Simulation summary

| compound | theory | remark | hole barrier [eV] |
|---|---|---|---|
| GaN channel with an amorphous Ti0.7Nb0.3O1.84N0.2 dielectric | r2SCAN with hybrid band edges | a learned potential made the glass | 0.41 |